| Crystal | Space group | System | Theory | Remark | Result |
|---|---|---|---|---|---|
| LaYTe₃ | Cmcm, no. 63 | Y-on-La antisite (YLa), under the most favorable growth conditions for the defect | r²SCAN+rVV10 with HSE06 band edges | - | ΔEf(q = 0) with the Fermi energy at the VBM 0.28 eV |
| tetragonal Al₂S₃ | - | H interstitial defect (Hᵢ), under the most favorable growth conditions for the defect | r²SCAN with HSE06 band edges | - | ΔEf(q = +1) with the Fermi energy at the VBM -0.34 eV; ΔEf(q = -1) with the Fermi energy at the VBM 3.81 eV |
| ordered GaSb₀.₂₅As₀.₇₅ | P-43m, no. 215 | Sb-on-As antisite (SbAs), under the most favorable growth conditions for the defect | r²SCAN+rVV10 with HSE06 band edges | - | ΔEf(q = 0) with the Fermi energy at the VBM 0.02 eV |
| α-LiAlSi₂O₆ | - | Ni at the Li position (NiLi), under the most favorable growth conditions for the defect | r²SCAN with HSE06 band edges | further charges may be stable | ΔEf(q = -3) with the Fermi energy at the VBM 20.86 eV |
| AlN | F-43m | C on N's site, in the growth that favours it most | r²SCAN with HSE06 band edges | - | ΔEf(q = 0) with the Fermi energy at the VBM 2.24 eV; ΔEf(q = -1) with the Fermi energy at the VBM 4.33 eV |
| Hg₂BeTe₃ | Cmc2₁, no. 36 | vacancy on the Hg sublattice (VHg), under the most favorable growth conditions for the defect | r²SCAN+rVV10 with HSE06 band edges | - | ΔEf(q = 0) with the Fermi energy at the VBM 1.50 eV; ΔEf(q = -1) with the Fermi energy at the VBM 1.52 eV; ΔEf(q = -2) with the Fermi energy at the VBM 1.60 eV |
| BaS₂ | C2/c, no. 15 | H interstitial defect (Hᵢ), under the most favorable growth conditions for the defect | r²SCAN+rVV10 with HSE06 band edges | - | ΔEf(q = +1) with the Fermi energy at the VBM 0.46 eV; ΔEf(q = 0) with the Fermi energy at the VBM 1.86 eV; ΔEf(q = -1) with the Fermi energy at the VBM 3.31 eV |
| Y₂WO₆ | P2₁2₁2₁, no. 19 | Cl at the O position (ClO), Wyck. 4a, frac. coords. 0.18 0.64 0.82, most defect-favoring growth limit | r²SCAN with HSE06 band edges | further charges may be stable | ΔEf(q = +1) with the Fermi energy at the VBM -2.31 eV; ΔEf(q = 0) with the Fermi energy at the VBM 1.62 eV |
| Ag3Sn2Ge3P6 | I-43m | C on P's site, in the growth that favours it most | r²SCAN with HSE06 band edges | - | ΔEf(q = 0) with the Fermi energy at the VBM 2.24 eV; ΔEf(q = -1) with the Fermi energy at the VBM 2.26 eV |
| Te₂SO₇ | Pmn2₁, no. 31 | Sn at the Te position (SnTe), under the most favorable growth conditions for the defect | r²SCAN+rVV10 with HSE06 band edges | further charges may be stable | ΔEf(q = -1) with the Fermi energy at the VBM 4.16 eV; ΔEf(q = -2) with the Fermi energy at the VBM 6.99 eV |
| Sr₂Zn₂O₂SeS | P3m1, no. 156 | vacancy on the O sublattice (VO), 1c site (2/3, 1/3, 0.94), most favorable growth conditions for the defect | r²SCAN with HSE06 band edges | further charges may be stable | ΔEf(q = +2) with the Fermi energy at the VBM -1.09 eV; ΔEf(q = +1) with the Fermi energy at the VBM 0.05 eV; ΔEf(q = 0) with the Fermi energy at the VBM 1.61 eV |
| Ruddlesden–Popper Ba₃Zr₂O₇ | - | F at the O position (FO), site 4e, (x, y, z) = (0, 0, 0.31), μ limit with the lowest defect E_form | r²SCAN with HSE06 band edges | further charges may be stable | ΔEf(q = +1) with the Fermi energy at the VBM -3.64 eV; ΔEf(q = 0) with the Fermi energy at the VBM 1.04 eV |